Computed values

Q: What does DFT (LDA) give for a (110)-oriented monoclinic MgGa$_5$ surface (C2/m, #12) (11.0 Å thick film) (remark: doubtful)?
A: The density of electronic states g(E) within roughly 0.2 eV on either side of the Fermi level is 0.370 states/eV per atom.

Q: What does DFT-HSE06 give for Ba2FeRuO6 (Fm-3m)?
A: The maximum absolute local magnetic moment on Fe (atomic-sphere integration) is 4.00 μB, the maximum absolute local magnetic moment on Ru (atomic-sphere integration) is 1.61 μB and the maximum absolute local magnetic moment on O (atomic-sphere integration) is 0.20 μB.